Simulation summary

| compound | symmetry | functional | result |
|---|---|---|---|
| CoHfMg30O32 | P4/mmm, tetragonal | r2SCAN+U | saturation magnetisation μ_0M_s 0.058 T |
| RbCuCrTe2Se | P21/m | r2SCAN+rVV10 | saturation magnetisation μ_0M_s 0.18 T; P(EF) 21 % |
| Cl6PuTh | R-3, rhombohedral | r2SCAN+rVV10 | saturation magnetisation μ_0M_s 0.29 T |
| FeIrZn | Imm2, orthorhombic | r2SCAN | saturation magnetisation μ_0M_s 1.07 T; P(EF) -47 % |
| Ac2NpO6 | Pnnm | r2SCAN | saturation magnetisation μ_0M_s 0.064 T |
| Br8CrNa3Rb3 | C2/m, monoclinic | r2SCAN+U+rVV10 | saturation magnetisation μ_0M_s 0.095 T |
| Cs3LiPu2S6 | C2/m, monoclinic | r2SCAN+rVV10 | saturation magnetisation μ_0M_s 0.27 T |
| Mn5O8 | R-3m, rhombohedral | r2SCAN+U | saturation magnetisation μ_0M_s 0.68 T |